Calculated properties

Calculations on CuAl in Pnma with r²SCAN (remark: without LO-TO splitting) yield a highest phonon wavenumber at q = 0 (without LO–TO splitting) of 356 cm-1.